DFT results

Task: estimate the r2SCAN, harmonic result for orthorhombic LaGe (space group Cmcm, no. 63).
Answer: highest lattice vibrational frequency from the r2SCAN meta-GGA 183 1/cm, min. cell-doubling phonon freq. (r2SCAN, imaginary as negative) 41 1/cm, band-edge frequency ratio f_upper/f_lower of the first phononic bandgap calculated with r2SCAN (1 if no gap exists) 1, 1D u_rms(Ge) at 0 K (r2SCAN) 0.0448 Å, r2SCAN Ge-projected mean phonon frequency ⟨ω⟩ 131 1/cm and germanium mean force constant ⟨F⟩ calculated with r2SCAN 78 N/m